First-principles data

r2SCAN+rVV10 run on glassy SiCaON (29 at.% Si, 13 at.% Ca, 31.9 at.% O and 26.1 at.% N) (remark: a learned potential made the glass) finished: electronic dielectric constant = 3.26, static dielectric constant = 9.38